DFT results

SrBiF₅ in No. 15 by r²SCAN => density 6.44 g/cm^3
Hg₂Zn₂Te₃Se in No. 5 by r²SCAN+rVV10 => density 6.95 g/cm^3, E_coh 2.27 eV per atom
Ca₂Pd₄BiSb₃ in No. 115 by r²SCAN => density 7.75 g/cm^3
a-GeAsSbTe (atomic ratio Ge:As:Sb:Te = 24:11:34:31) by r²SCAN+rVV10 (remark: a learned potential made the glass) => density 5.725 g/cm^3, E-modulus 31.224 GPa, mean coordination number (MCN) 3.060, average bond length 2.736 angstrom, formation energy per atom (E_form) 0.085 eV per atom
pyrochlore Tl₂Pt₂O₇ by r²SCAN+rVV10 => density 11.55 g/cm^3, decomposition energy ΔEd (compound minus competing phases) -162 meV/atom, E_coh 4.27 eV per atom
amorphous Al56Hf44 oxynitride with 30% N by r²SCAN+rVV10 (remark: a learned potential made the glass) => density 6.631 g/cm^3, E-modulus 162.936 GPa, avg. CN of cations 5.112, average bond length 1.990 angstrom, formation energy per atom (E_form) -2.807 eV per atom
BaZn(CO₃)₂ in No. 146 by r²SCAN => density 4.34 g/cm^3, decomposition energy ΔEd (compound minus competing phases) 25 meV/atom, E_coh 5.57 eV per atom
CoCrB metallic glass (atomic ratio Co:Cr:B = 74:5:21) by r²SCAN (remark: a learned potential made the glass) => density 8.21 g/cm^3
BiSbSe₃ in No. 31 by r²SCAN+D3(BJ) => density 6.697 g/cm^3, average nearest-neighbour interatomic distance 2.700 angstrom, cell parameter a 4.051 angstrom, unit cell dimension b 12.06 angstrom, length of lattice vector c 11.53 angstrom, average distance from Sb to its 3 nearest neighbors 2.716 angstrom
NaHf₄Sn₂B₆ in No. 164 by r²SCAN => density 9.58 g/cm^3, decomposition energy ΔEd (compound minus competing phases) 41 meV/atom, E_coh 6.21 eV per atom, DOS at the Fermi level 0.13 per eV per atom
a-B₂₇.₇Si₈.₇Na₃.₂O₆₀.₅ by r²SCAN+rVV10 (remark: a learned potential made the glass) => density 2.104 g/cm^3, E-modulus 34.786 GPa, avg. CN of cations 3.476, average bond length 1.578 angstrom, formation energy per atom (E_form) -2.626 eV per atom
ScNiB4 in Pbam by r²SCAN => density 4.66 g/cm^3, decomposition energy ΔEd (compound minus competing phases) -29 meV/atom, E_coh 6.18 eV per atom, DOS at the Fermi level 0.30 per eV per atom